1. Fe₅Ti₃P₄ [Pm]: DFT (r2SCAN) elongation of the equilibrium crystal shape 1.03, flatness of the equilibrium crystal habit 1.012, Wulff area fraction of the main facet family 35 %, Wulff-shape surface energy Σγ_hkl A_hkl/ΣA_hkl 1.81 J m⁻², formation energy of a 5 nm nanoparticle -0.625 eV per atom, Wulff crystal sphericity 0.92